* CaGaCl3 in R3c: r2SCAN total magnetic moment 0.00 μB per formula unit
* TiNbV2Pd12 in I4/mmm: PBEsol (remark: another spin order may be lower) total magnetic moment 3.57 μB per formula unit
* NdB6 in Pm-3m: PBE (remark: other calculations of this phase find no net moment) total magnetic moment 3.42 μB per formula unit
* LiCuAl2Se4 in I-4: HSE06 total magnetic moment 0.00 μB per formula unit
* UBrClF in R3m: r²SCAN+rVV10 total magnetic moment 0.00 μB per formula unit
* Si7C6 in P-4m2: r2SCAN total magnetic moment 0.00 μB per formula unit
* CsC2N3 in Imm2: r²SCAN+rVV10 total magnetic moment 0.00 μB per formula unit
* CdZn4Te5 in I-4: r²SCAN+rVV10 total magnetic moment 0.00 μB per formula unit
* Nb2MoB2 in P4/mbm: r2SCAN total magnetic moment 0.00 μB per formula unit
* NbCu3 in P4/nmm: r2SCAN total magnetic moment 0.00 μB per formula unit
* Li5TiN3 in Imm2: r²SCAN+D4 total magnetic moment 0.00 μB per formula unit
* Cs2La2Ti3O10 in P21/c: r2SCAN total magnetic moment 0.00 μB per formula unit